DFT results

Formula, Space group, System, Functional, Remark, Result
cadmium diarsenide, I4122, biaxially strained by -1.6% in the (100) plane, PET-OMAD-S (machine-learned potential), -, cell volume per atom 25 Å^3/atom
silver astatide, F-43m, -, r2SCAN+SOC, -, energy separation of the spin-split valence bands 4 meV; spin-splitting energy ΔE (CB) 0.00 meV
BiGeRuO7, P1, -, r2SCAN+rVV10, -, maximum local moment m_max 1.33 Bohr magnetons; magnetization 0.00 T; unsigned degree of spin polarisation at EF 42 %
SnTiMn2, P4/mmm, -, r2SCAN+SOC, -, magnetocrystalline anisotropy energy -0.12 meV per magnetic atom; spin-only saturation magnetization μ₀M_s 0.89 T
ordered CsCuClI0.5Br0.5, Amm2, -, MACE-MPA-0 (machine-learned potential), -, modulus of rigidity (Hill average) 6.98 GPa; aggregate Young's modulus Y (VRH) 18.15 GPa; largest normal-mode wavenumber at the simulation cell's Brillouin-zone center 213.5 cm-1; excess enthalpy over a mechanical mixture of Cmcm CsCuClBr and Cmcm CsCuClI 2.765 meV atom⁻¹; ν (Hill average) 0.300; polycrystalline longitudinal sound velocity 2.429 km/s
InBa7Sb2O2, I4/mmm, -, r2SCAN+rVV10, -, nearest-neighbour bond length d(Ba–O) 2.66 Å; nearest-neighbour bond length d(Ba–Sb) 3.49 Å; nearest-neighbour bond length d(Ba–In) 3.76 Å
berlinite (AlPO4), P3121, at 300 K, r²SCAN, -, median speed of heat-carrying phonons 2.9 km/s
InSc2SbTe6, Cm, -, rVV10, -, heat of formation -0.7 eV/atom
TiNiZnO4, Imma, -, r2SCAN+U, -, C11 264 GPa; C12 107 GPa; C13 156 GPa; C22 349 GPa; C23 134 GPa; C33 237 GPa
InBeNaBr4, P21/m, -, r2SCAN+rVV10, -, conduction-band effective mass 0.77 m_0
InMg2AgS4, I-42m, -, r²SCAN, -, Ag c-axis RMS displacement at 298 K 0.173 Å; rms displacement of Ag perpendicular to c at 298 K 0.160 Å; Mg c-axis RMS displacement at 298 K 0.122 Å; rms displacement of Mg perpendicular to c at 298 K 0.118 Å; In c-axis RMS displacement at 298 K 0.108 Å; rms displacement of In perpendicular to c at 298 K 0.114 Å
HgGdCsS3, Cmcm, -, r2SCAN+rVV10, -, cell volume per atom 28 Å^3/atom
ScNiRuIn, Pmmm, -, r²SCAN, -, lightness (L*) 76; a* value 3; b* coordinate in CIELAB colour space 5; CIELAB chroma 6
AgBaF4, I4/mcm, -, r²SCAN, -, nearest-neighbour bond length d(Ag–F) 2.09 Å; nearest-neighbour bond length d(Ba–F) 2.66 Å
ZnAg3Au12, P4/mmm, "neutral Au vacancy (site 1 of 5), 32-atom cell, μi = μi(pure element)", DFT-LDA, doubtful: it includes the strain energy of another functional's geometry, E_form 1.5 eV
Pnma MoO3(100)/P-3m1 AgScSe2(10-14), -, -, r2SCAN+rVV10, -, W_sep 0.56 J m⁻²; shortest interatomic distance across the interface 2.14 Å; interface dipole (ID) 1.41 eV